Task: estimate the r2SCAN+rVV10 shifted to the HSE06 gap result for C₁₄H₈MnN₈ (C2/c, monoclinic).
Answer: refractive index at long wavelengths 1.77, electronic permittivity 3.13, refractive index at 589 nm 1.81, birefringence at long wavelengths 0.253, birefringence at 589 nm 0.284 and Abbe number 26

Task: estimate the r2SCAN+rVV10 with HSE06 band edges result for Ag₃AsS₄(010) [Pmn2₁] on top of Y₃TaO₇(110) [C222₁].
Answer: valence offset (film less substrate) 1.97 eV and conduction offset (film less substrate) -1.51 eV

Task: estimate the DFT-r2SCAN result for La4Ir2Sn (Cmcm).
Answer: states at the Fermi level 0.75 per eV per atom

Task: estimate the DFT-r2SCAN result for NaLaP₂O₇ (Pnma, orthorhombic).
Answer: mean electron mass 28.00 electron masses

Q: What does optB88-vdW give for C12Cl8AuN5O3 (C2)?
A: The calculated band gap is 0.89 eV.

Task: estimate the HSE12s result for Ti₂CuGe (P4/mmm, tetragonal).
Answer: bulk modulus 138 GPa

Q: What does DFT-PBEsol give for a substitutional indium impurity at the zinc site in SrCaZnPAs (Cmc2₁, orthorhombic) (1/6 substitution)?
A: The calculated widest gap near the Fermi level is 0.596 eV and the calculated gap between filled and empty levels is 0.000 eV.

Task: estimate the r2SCAN with HSE06 band edges result for the ZnS(110)–Ga interface (remark: this method failed a lab check: a barrier's change between two contacts on one III–V crystal; this method failed a lab check: a barrier's change between two nitrides or other such compounds on Si or Ge).
Answer: electron barrier 1.00 eV and hole barrier 2.36 eV